Computed values

LuHAt2 (No. 194) by rev-vdW-DF2 -> unit cell volume (Z = 2) 221.1 Å³, volume per atom 27.64 Å³
L21 Cu2NiSn by r2SCAN+D3 -> unit cell volume 211.5 Å³, number of formula units Z 4
ordered Cd0.4Hg0.4Zn0.2Te (No. 160) by Stillinger-Weber (force field) -> unit cell volume (hexagonal axes) 978.6 Å³, number of atoms in the cell 30, volume per atom 32.62 Å³
WS3 (No. 130) by PBEsol -> unit cell volume (Z = 4) 384.9 Å³